Calculated properties

Q: What does r²SCAN give for CsAsS<sub>2</sub> (Cc, #9)?
A: The V/N is 35 Å³/atom.

Task: estimate the GGA-PBEsol result for ordered AlP<sub>0.8</sub>As<sub>0.2</sub> (Imm2, #44).
Answer: V/N 21 Å³/atom